DFT results

## monoclinic Ba2BiTaO6
r2SCAN with the gap of HSE06, with independent particles results
maximum refractive index over all polarization directions at a wavelength of 633 nm: 2.27